With r²SCAN, we obtain for monoclinic Na3Zn2SbO6 (space group C2/m) a net moment of 0.0 μB/atom.

Calculations on Sc2Cr4In3C3 (space group C2/c) with r²SCAN yield a net moment of 0.0 μB/atom.

With r²SCAN+D3(BJ), we obtain for TiVS4 (space group P2/m) (on the lattice of HfVS4) a net moment of 0.2 μB/atom.

Calculations on trigonal RbMoSO6 (space group P312) with r²SCAN-L yield a net moment of 0.1 μB/atom.